{"formula": "Pr2O2CN2", "sg": "P-3m1, #164", "xc": "DFT (r2SCAN)", "unit-cell volume (Z = 1) [Å³]": 113.3}
{"formula": "ordered Mg0.5Zn0.5Se", "sg": "R-3m, #166", "xc": "DFT-PBE", "unit-cell volume (hexagonal axes) [Å³]": 246.3, "number of atoms in the cell": 12}